DFT results

AuPtSr₅ in P2₁/m / r²SCAN / mean Bader basin volume (Sr): 32.7 Å³ / mean Bader basin volume (Pt): 54.0 Å³ / mean Bader basin volume (Au): 55.9 Å³